According to Boltzmann equation in the hybrid HSE06, with N's mass set to 1, wurtsalt ZnZrN2 [P3m1] (temperature: 300, mass of: N, mass: 1.0) has an off-diagonal share of the phonon thermal conductivity at 300 K in an HSE06 BTE calculation with the mass of one atomic species changed of 0.77 %, a proportion of heat-carrying phonon scattering due to 4-phonon interactions at 300 K (Peierls-Boltzmann equation, HSE06 hybrid functional, one element assigned a different mass) of 7.8 %, a phonon mean free path at 50% cumulative lattice thermal conductivity at 300 K (BTE, HSE06, one element's mass changed) of 32.1 nm, a HSE06 phonon BTE thermal conductivity in the a direction at 300 K with a modified mass for one atomic species of 12.99 W m⁻¹ K⁻¹, a b-axis lattice thermal conductivity κ_lat at 300 K with mass substitution on one element (HSE06, phonon BTE) of 12.99 W m⁻¹ K⁻¹ and a lattice thermal conductivity along the c axis at 300 K (BTE, HSE06) with the atomic mass of one element altered of 11.30 W m⁻¹ K⁻¹.